barium nickel tantalum oxide Ba$_3$NiTa$_2$O$_9$ (P-3m1) | r2SCAN | local spin moment on Ni: 1.69 μB